{"formula": "bilayer with MoSeS on top of MoS₂", "xc": "r2SCAN+rVV10 with HSE06 band edges", "remark": "this method failed a lab check: barrier for holes", "valence band offset of the bottom layer with respect to the top layer [eV]": 0.0621}
{"formula": "Y₆Co₂Ge", "sg": "Immm", "xc": "DFT-r2SCAN", "⟨V_Bader⟩(Y) [Å^3]": 21.2, "⟨V_Bader⟩(Co) [Å^3]": 27.7, "⟨V_Bader⟩(Ge) [Å^3]": 39.1}
{"formula": "Fe8Al2Si", "sg": "C2/m", "case": "(31-1) surface", "xc": "DFT-r2SCAN", "work function [eV]": 4.27}
{"formula": "Ni₂TeS₃", "sg": "P2₁", "xc": "r2SCAN+rVV10, Reuss's bound at 300 K", "r2SCAN-calculated K_Reuss at 300 K [GPa]": 76.4}
{"formula": "cubic SiC₂N₄(111) on a hexagonal MoS₂(0001) substrate", "xc": "r2SCAN+rVV10", "minimum atom–atom distance between film and substrate [Å]": 2.33}
{"formula": "ScMnFeGe₂", "sg": "I4̄m2", "xc": "DFT-r2SCAN", "remark": "metallic, and in good metals electrons carry most of the heat", "B/G": 1.81, "longitudinal sound velocity [km/s]": 5.13, "S-wave velocity V_S [km/s]": 2.89, "average elastic wave velocity v_m [km/s]": 3.22, "Debye temperature θ_D [K]": 382, "amorphous limit of the lattice thermal conductivity [W/(m K)]": 0.97}
{"formula": "ZrTeS", "sg": "Pm", "xc": "r2SCAN+rVV10", "density of states at the Fermi energy including spin-orbit interaction [per eV per atom]": 0.51}
{"formula": "CsCoCl₃·2H₂O", "sg": "Pcca", "xc": "r2SCAN+U and HSE06", "frequency of the highest polar LO mode [cm^-1]": 3549}